Computed values

## InSe (R3m), sheet, 1 layer
LDA results
cleaving energy: 0.17 J/m2

## BiSb3Te6 (Cm), sheet, 2 layers
SevenNet-0+D3(BJ) (machine-learned potential) results
cleaving energy: 0.43 J/m2

## indium monosulfide (C2/m, #12), freestanding sheet, 1L nanosheet
PET-OMat-S+D3(BJ) (machine-learned potential) results
cleaving energy: 0.49 J/m2

## In2SeS (P-3m1), sheet, 3 layers
SevenNet-0+D3(BJ) (machine-learned potential) results
cleaving energy: 0.31 J/m2

## BiSbTe3 (R3m, #160), freestanding sheet, thickness of 3 layers
PBE+D3(BJ) results
cleaving energy: 0.47 J/m2

## LiO2Sb (P4mm, #99), freestanding sheet, thickness of 4 layers
rev-vdW-DF2 results
cleaving energy: 0.24 J/m2

## rhombohedral antimony triiodide, freestanding sheet, thickness of 2 layers
PBE+D3(BJ) results
cleaving energy: 0.22 J/m2

## Cd3Br4Cl2 (P-1), sheet, 1 layer
PET-OMat-S+D3(BJ) (machine-learned potential) results
cleaving energy: 0.19 J/m2

## WSSe (Imm2), sheet, 2 layers
MACE-MPA-0+D3(BJ) (machine-learned potential) results
cleaving energy: 0.54 J/m2

## S7SeW4 (R3m, #160), freestanding sheet, thickness of 2 layers
PBE+D3(BJ) results
cleaving energy: 0.58 J/m2

## BiS3Sb (R3m, #160), freestanding sheet, thickness of 2 layers
LDA results
cleaving energy: 0.28 J/m2

## Ga2SSe (P6_3mc, #186), freestanding sheet, thickness of 2 layers
PET-OMat-S+D3(BJ) (machine-learned potential) results
cleaving energy: 0.30 J/m2

## boron nitride (P-6m2, #187), freestanding sheet, thickness of 3 layers
LDA results
cleaving energy: 0.16 J/m2

## LiO4I (I41/a), sheet, 1 layer
PBE+D3(BJ) results
cleaving energy: 0.37 J/m2

## MoNbSe4 (Cm, #8), freestanding sheet, 1L nanosheet
vdW-DF-cx results
cleaving energy: 0.46 J/m2

## GaInTe2 (Pm, #6), freestanding sheet, thickness of 2 layers
PET-OMAD-S+D3(BJ) (machine-learned potential) results
cleaving energy: 0.51 J/m2